FeS<sub>6</sub>Ta<sub>3</sub> (0001) surface (P6<sub>3</sub>22), half a plane of Fe termination above 3 S / r²SCAN / shift of the outer Fe atoms toward the vacuum, relative to the slab midplane -0.40 Å
CaO<sub>4</sub>Se (I4<sub>1</sub>/a) / r²SCAN / net magnetic moment μ 0.00 μB per atom